DFT results

[SevenNet-0+D3(BJ) (machine-learned potential)] tetragonal bismuth(III) oxychloride: cell volume V (6 atoms) = 111.4 Å³